Computed values

Q: What does r2SCAN shifted to the HSE06 gap give for Ac3Ga2RhO9 [P-3m1]?
A: The long-wavelength refractive index is 2.14, the high-frequency dielectric constant ε_∞ is 4.59, the real part of the complex refractive index at 589 nm is 2.19, the double refraction at long wavelengths is 0.008, the Δn at 589 nm is 0.011 and the Abbe value is 34.

Q: What does r2SCAN shifted to the HSE06 gap give for K3P6N11 [#213]?
A: The long-wavelength refractive index is 1.82, the high-frequency dielectric constant ε_∞ is 3.30, the real part of the complex refractive index at 589 nm is 1.84, the Abbe value is 48, the direct absorption onset at α = 1 μm⁻¹ is 6.02 eV and the calculated absorption onset relative to the band gap is 0.62 eV.

Task: estimate the r2SCAN+rVV10 shifted to the HSE06 gap result for RbAgTiCl6 [P312].
Answer: long-wavelength refractive index 1.87, high-frequency dielectric constant ε_∞ 3.50, real part of the complex refractive index at 589 nm 2.03, double refraction at long wavelengths 0.101, Δn at 589 nm 0.223 and direct absorption onset at α = 1 μm⁻¹ 2.53 eV

Q: What does r2SCAN shifted to the HSE06 gap give for SrSbTeO6 [P-31c]?
A: The long-wavelength refractive index is 2.26, the high-frequency dielectric constant ε_∞ is 5.09, the real part of the complex refractive index at 589 nm is 1.73, the double refraction at long wavelengths is 0.637, the Δn at 589 nm is 0.456 and the direct absorption onset at α = 1 μm⁻¹ is 1.23 eV.

Q: What does r2SCAN+U+rVV10 shifted to the HSE06 gap give for W2O2Te3Se4Cl8 [#9]?
A: The long-wavelength refractive index is 2.53, the high-frequency dielectric constant ε_∞ is 6.42, the real part of the complex refractive index at 589 nm is 2.99, the double refraction at long wavelengths is 0.072, the Δn at 589 nm is 0.330 and the direct absorption onset at α = 1 μm⁻¹ is 1.67 eV.

Task: estimate the r2SCAN shifted to the HSE06 gap result for Li3Ba2NbN4 [#15].
Answer: long-wavelength refractive index 2.35, high-frequency dielectric constant ε_∞ 5.50, real part of the complex refractive index at 589 nm 2.47, double refraction at long wavelengths 0.048, Δn at 589 nm 0.058 and Abbe value 14

Task: estimate the r2SCAN shifted to the HSE06 gap with spin–orbit coupling result for K2TlNpO5 [#71].
Answer: long-wavelength refractive index 1.99, high-frequency dielectric constant ε_∞ 3.95, real part of the complex refractive index at 589 nm 2.07, double refraction at long wavelengths 0.059, Δn at 589 nm 0.082 and direct absorption onset at α = 1 μm⁻¹ 2.68 eV

Task: estimate the r2SCAN shifted to the HSE06 gap result for SrCa3(CO3)4 [R32].
Answer: long-wavelength refractive index 1.61, high-frequency dielectric constant ε_∞ 2.58, real part of the complex refractive index at 589 nm 1.62, double refraction at long wavelengths 0.152, Δn at 589 nm 0.160 and Abbe value 64

In experiments on CuSO4 (hydrocyanite, orthorhombic, Pnma), the refractive index is 1.7.
Q: What does r2SCAN+rVV10 shifted to the HSE06 gap give for CuSO4 [#11]?
A: The long-wavelength refractive index is 1.73, the high-frequency dielectric constant ε_∞ is 2.99, the real part of the complex refractive index at 589 nm is 1.77, the double refraction at long wavelengths is 0.210, the Δn at 589 nm is 0.241 and the Abbe value is 25.

Q: What does r2SCAN+U+rVV10 shifted to the HSE06 gap give for TlAgFe2Br8 [#12]?
A: The long-wavelength refractive index is 2.07, the high-frequency dielectric constant ε_∞ is 4.29, the real part of the complex refractive index at 589 nm is 2.33, the double refraction at long wavelengths is 0.027, the Δn at 589 nm is 0.088 and the direct absorption onset at α = 1 μm⁻¹ is 2.35 eV.

Task: estimate the r2SCAN shifted to the HSE06 gap result for CsTlZnF6 [#74].
Answer: long-wavelength refractive index 1.53, high-frequency dielectric constant ε_∞ 2.33, real part of the complex refractive index at 589 nm 1.54, double refraction at long wavelengths 0.037, Δn at 589 nm 0.040 and Abbe value 43

Q: What does r2SCAN shifted to the HSE06 gap give for Rb2Ti(IO3)6 [#148]?
A: The long-wavelength refractive index is 2.01, the high-frequency dielectric constant ε_∞ is 4.05, the real part of the complex refractive index at 589 nm is 2.08, the double refraction at long wavelengths is 0.053, the Δn at 589 nm is 0.048 and the Abbe value is 21.